Computed values

Within DFT-r2SCAN, PrNiGe2 (Cmcm) is found to have a mean Bader basin volume (Pr) of 20.4 Å³, a mean Bader basin volume (Ni) of 14.3 Å³ and a mean Bader basin volume (Ge) of 20.3 Å³.
Electrons in YPtGe2 (Immm) was studied in HSE06 + spin-orbit coupling, where its Seebeck coefficient at 600 K (doping 1e+18 per cm³) equals 8 μV/K, its Seebeck coefficient at 600 K (doping 1e+19 per cm³) equals 8 μV/K, its Seebeck coefficient at 600 K (doping 1e+20 per cm³) equals 8 μV/K and its Seebeck coefficient at 600 K (doping 1e+21 per cm³) equals 6 μV/K.
Within r²SCAN+rVV10, amorphous Ge35As15Sn15Te35 (remark: a learned potential made the glass) is found to have a density of 5.63 g/cm³.
The B(1s) photoemission peak of monoclinic Al7BN8 (Cm) was studied in DFT-HSE06, where its binding energy from the valence band top equals 188.66 eV.
tetragonal AgInSe4Sn (I-4) (at 600 kelvin) was studied in r²SCAN+rVV10, where its frequency below which heat is carried (50%) equals 23 cm-1 and its frequency below which heat is carried (90%) equals 48 cm-1.
orthorhombic Nb3W13 (Amm2) was studied in DFT-r2SCAN, where its volume equals 16 Å³ per atom.
orthorhombic ordered Sr0.5Ca0.5IrFeSi2 (C222) was studied in MS-B86bl, where its theoretical band gap equals 0.0 eV.
tetragonal Hf3RuZn2 (P4/mmm) was studied in PET-OMAD-S (machine-learned potential), where its lowest optical phonon at the zone centre (negative if imaginary) equals 71.40 cm⁻¹.